compound  symmetry  method  result
FeNiRh$_4$In$_2$  P4/mmm, No. 123  DFT (r2SCAN)  per-atom electron population of the occupied Fe(3d) states 6.3; per-atom electron population of the occupied Ni(3d) states 8.7; per-atom electron population of the occupied Rh(4d) states 8.4
Y3Pt7Au2  R-3m  DFT (r2SCAN)  shortest Pt–Pt distance 2.65 Å; nearest-neighbour bond length d(Pt–Au) 2.78 Å; nearest-neighbour bond length d(Y–Pt) 3.05 Å; nearest-neighbour bond length d(Y–Au) 3.13 Å
BaGa$_4$Sb$_2$O$_{12}$  I4/m, No. 87  DFT (r2SCAN)  modulus of rigidity 36.7 GPa; Young's modulus 102 GPa; Poisson ratio 0.39; ρ 6.17 g/cm3; bulk modulus of elasticity 149 GPa; universal elastic anisotropy index 42
As$_2$Se  P$\bar{3}$m1, No. 164  r²SCAN+rVV10  shortest As–As distance 2.52 Å; nearest-neighbour bond length d(As–Se) 2.61 Å
ZrNb$_2$C$_3$(103) slab  Immm, No. 71  DFT (r2SCAN)  specific surface energy 1.59 J m⁻²
La$_2$MgNi$_3$Sn$_4$  P$\bar{4}$m2, No. 115  DFT (r2SCAN)  ratio of absorption cross-section to particle volume for a small sphere suspended in water at wavelengths of 400 to 700 nm 17 μm²/μm³; ratio of absorption cross-section to particle volume for a small sphere suspended in water at wavelengths of 700 to 1350 nm 8.0 μm²/μm³
CuAu$_3$Al$_2$  Pmc2$_1$, No. 26  DFT (r2SCAN)  mean atomic volume 15.4 Å³/atom
Y$_2$Ni$_3$Ga$_4$Al  P$\bar{4}$m2, No. 115  DFT (r2SCAN)  energy width ΔE of the hyperbolic window 0.00 eV; average interband contribution to Im(ε) in the 800–2500 nm range 33